Simulation summary

Q: What does r2SCAN give for VPd8 [I4/mmm, tetragonal]?
A: The V/N is 14.7 A^3/atom.

Q: What does rev-vdW-DF2 give for SnGeSe2 [Pmc21]?
A: The V/N is 25.3 A^3/atom.

Task: estimate the optB88-vdW result for ZnCdAs4 [P2221] (2 + 2 superlattice).
Answer: V/N 24.6 A^3/atom

Task: estimate the HSE06 result for KCl2 [I4/mmm, tetragonal].
Answer: V/N 35.4 A^3/atom

Task: estimate the r2SCAN result for Sr2PdAl6 [P-3m1, trigonal].
Answer: V/N 21.2 A^3/atom

Q: What does r2SCAN give for LiHf2Al5 [Pbam, orthorhombic]?
A: The V/N is 16.7 A^3/atom.

Task: estimate the MACE-MPA-0 (machine-learned potential) result for Fe5Pt3 [I-4m2, tetragonal].
Answer: V/N 13.6 A^3/atom

Q: What does PET-OMat-S (machine-learned potential) give for SiGe [Imm2] (at 1 GPa)?
A: The V/N is 22.8 A^3/atom.